First-principles data

| crystal | symmetry | case | method | lowest optical phonon at the zone centre (negative if imaginary) [cm⁻¹] | mean electronic relative permittivity | long-wavelength refractive index (mean over directions) |
|---|---|---|---|---|---|---|
| K3F2Br | Immm, No. 71 | +4.5% uniaxial strain along [100] | DFT (PBEsol) | 44.10 | 2.250 | 1.500 |